DFT results

formula, symmetry, theory, result, experiment
BaAl2O4, P6_322, r²SCAN, formation energy -3.32 eV per atom, BaAl2O4 (P63): formation enthalpy = -2327.6 kJ/mol (298 K)
antifluorite Mg2Pb, -, PET-OMAD-S (machine-learned potential), polycrystalline P-wave velocity 3.698 km s⁻¹; transverse elastic wave velocity in the polycrystal 2.176 km s⁻¹; elastic Debye temperature θD 240.8 K, Debye temperature = 274 K